Task: estimate the HSE06 result for the O_C–As_C pair in diamond (carbon) (remark: As_C–O_C(-1) is lower with its parts further apart; shallow levels aren't counted).
Answer: lowest stable q -1 e

Q: What does HSE06 give for the F_i–C_Si pair in 4H-silicon carbide (remark: C_Si–F_i can rearrange into a lower defect; shallow levels aren't counted)?
A: The lowest stable q is -1 e.

Task: estimate the HSE06 result for the H_i–Cl_O pair in corundum (alumina) (remark: shallow levels aren't counted).
Answer: lowest stable q 0 e

Q: What does HSE06 give for the H_i–V_Zn pair in sphalerite (zinc sulfide) (remark: shallow levels aren't counted)?
A: The lowest stable q is -1 e.

Q: What does HSE06 give for the Si_i–As_Si pair in silicon (Si) (remark: As_Si–Si_i(-1) has rearranged away from the named sites; shallow levels aren't counted)?
A: The lowest stable q is -1 e.

Q: What does HSE06 give for the Ga_Hf–Ga_Hf pair in HZO (HfZrO4) (Pc, no. 7) (chemically ordered alloy) (remark: some electrons of Ga_Hf–Ga_Hf(-4) may be the host's own; shallow levels aren't counted)?
A: The lowest stable q is -4 e.

Task: estimate the HSE06 result for the V_O–V_Ge pair in rutile germanium dioxide (remark: v_Ge–v_O can rearrange into a lower defect; shallow levels aren't counted).
Answer: lowest stable q -2 e

Task: estimate the HSE06 result for the F_i–Sn_In pair in cubic indium oxide (remark: shallow levels aren't counted).
Answer: lowest stable q 0 e

Task: estimate the HSE06 result for the V_Al–Mg_Al pair in aluminum nitride (AlN) (remark: Mg_Al–v_Al(-4) may not be converged; Mg_Al–v_Al can rearrange into a lower defect; shallow levels aren't counted).
Answer: lowest stable q -4 e

Task: estimate the HSE06 result for the V_In–Mg_In pair in indium phosphide (InP) (remark: Mg_In–v_In can rearrange into a lower defect; shallow levels aren't counted).
Answer: lowest stable q -3 e